Simulation summary

compound & space group & method & net moment per formula unit [μB] \\
\hline
Zr8SnGe7O32 & I-4 & DFT-HSE06 & 0.00 \\
CoNi3Cu & No. 160 & DFT-r2SCAN & 3.84 \\
NaYHf8C2N8 & No. 10 & DFT-PBEsol & 0.00 \\
ScMnRh2 & No. 225 & DFT-PBEsol & 4.27 \\